ZrTaSi (space group I4/mmm)
functional: r2SCAN+SOC
unit cell volume: 217.7 Å³
number of formula units Z: 4

WCo4NiSi9 (space group R3m)
functional: MACE-MPA-0 (machine-learned potential)
unit cell volume (hexagonal axes, 45 atoms): 601.8 Å³